Calculated properties

cubic UPt<sub>4</sub>Cu in No. 216 by DFT-PBEsol → unit cell volume 401.1 Å³, number of formula units Z 4
Nb6GaC4 in Cmcm by DFT-r2SCAN → cell volume (44 atoms) 571.1 Å³, volume per atom 12.98 Å³
tetragonal Sc<sub>2</sub>Ag<sub>3</sub> in No. 139 by DFT-PBEsol → unit-cell volume 185.9 Å³, number of atoms in the cell 10, volume per atom 18.59 Å³
orthorhombic YPt in No. 63 by SG4 → conventional cell volume 171.9 Å³, number of formula units Z 4
tetragonal TiIrRhSn in No. 119 by DFT-HSE06 → conventional cell volume 123.5 Å³, number of atoms in the cell 8
orthorhombic Mn<sub>2</sub>CoGa in No. 44 by DFT-r2SCAN → volume of the unit cell (8 atoms) 104.8 Å³, volume per atom 13.10 Å³
Ti3Ir2NiInAl2 in Amm2 by optPBE-vdW → volume of the conventional unit cell 282.4 Å³, number of atoms in the cell 18, volume per atom 15.69 Å³
PbSi6C4Ge3 in R3m by PET-OMAD-S (machine-learned potential) → volume of the unit cell (hexagonal axes, 42 atoms) 618.6 Å³
gamma-CuTi-type ZrAg by DFT-r2SCAN → volume of the conventional unit cell (Z = 2) 80.00 Å³
tetragonal Mo<sub>2</sub>Ni in No. 140 by PET-OMAD-S (machine-learned potential) → volume of the conventional unit cell 165.1 Å³, number of formula units Z 4
cubic TiMo<sub>3</sub> in No. 225 by DFT-r2SCAN → unit cell volume (16 atoms) 248.9 Å³
cubic sodium molybdate by DFT-r2SCAN → cell volume V (56 atoms) 745.4 Å³